Computed values

r2SCAN run on Ca3In in P63/mmc finished: ε_1 at 633 nm = -4.9, imaginary part of the dielectric function at 633 nm = 14
r2SCAN run on Ga2MgSc3 in #164 finished: ε_1 at 633 nm = 0.45, imaginary part of the dielectric function at 633 nm = 26
r2SCAN run on Pd2Rh in #71 finished: ε_1 at 633 nm = -22, imaginary part of the dielectric function at 633 nm = 26
r²SCAN+rVV10 run on Ba2BiSb2 in Immm finished: ε_1 at 633 nm = 2.5, imaginary part of the dielectric function at 633 nm = 12
r²SCAN+rVV10 run on BiCa2Sn in #123 finished: ε_1 at 633 nm = -2.5, imaginary part of the dielectric function at 633 nm = 5.5
r2SCAN run on Ti5Sb in P-62m finished: ε_1 at 633 nm = 1.4, imaginary part of the dielectric function at 633 nm = 27
r2SCAN run on InMg5Y6 in #65 finished: ε_1 at 633 nm = -1.5, imaginary part of the dielectric function at 633 nm = 18
r2SCAN run on ordered Hf0.5Ti0.5Rh in #123 finished: ε_1 at 633 nm = 1.8, imaginary part of the dielectric function at 633 nm = 17
r2SCAN run on MoRuZn in #107 finished: ε_1 at 633 nm = 5.1, imaginary part of the dielectric function at 633 nm = 24
r2SCAN run on La6Rh2Sn in C2/m finished: ε_1 at 633 nm = -2.5, imaginary part of the dielectric function at 633 nm = 22
r2SCAN run on Ba2Pt2Zn in #71 finished: ε_1 at 633 nm = 2.4, imaginary part of the dielectric function at 633 nm = 12
r2SCAN run on ScRuB2 in Pnma finished: ε_1 at 633 nm = 4.4, imaginary part of the dielectric function at 633 nm = 22
r2SCAN run on LaYIr2Ge4 in Immm finished: ε_1 at 633 nm = 5.6, imaginary part of the dielectric function at 633 nm = 14
r2SCAN run on ZrFe4Al in F-43m finished: imaginary part of the dielectric function at 633 nm = 25
r2SCAN run on OSc3Zr in #123 finished: ε_1 at 633 nm = -2.1, imaginary part of the dielectric function at 633 nm = 15
r2SCAN run on AlInPd3 in #11 finished: ε_1 at 633 nm = -7.0, imaginary part of the dielectric function at 633 nm = 12
r2SCAN run on Hf4In5Pd2 in #10 finished: ε_1 at 633 nm = 0.15, imaginary part of the dielectric function at 633 nm = 23
r2SCAN run on AlIrPtSc in #216 finished: ε_1 at 633 nm = -4.8, imaginary part of the dielectric function at 633 nm = 13
r²SCAN+rVV10 run on Ag3Bi8Sr4 in #115 finished: ε_1 at 633 nm = -7.1, imaginary part of the dielectric function at 633 nm = 5.0
r2SCAN run on P2Pd7Sb2Sr in #12 finished: ε_1 at 633 nm = -5.2, imaginary part of the dielectric function at 633 nm = 14
r2SCAN run on Al3GaY2Zn4 in #115 finished: ε_1 at 633 nm = 4.5, imaginary part of the dielectric function at 633 nm = 27
r2SCAN run on Mo2RuV3 in #123 finished: ε_1 at 633 nm = 0.29, imaginary part of the dielectric function at 633 nm = 37
r²SCAN+rVV10 run on Ni5SbSe2 in #139 finished: ε_1 at 633 nm = -6.6, imaginary part of the dielectric function at 633 nm = 19
r2SCAN run on Ag4CuGa7 in #164 finished: ε_1 at 633 nm = -27, imaginary part of the dielectric function at 633 nm = 22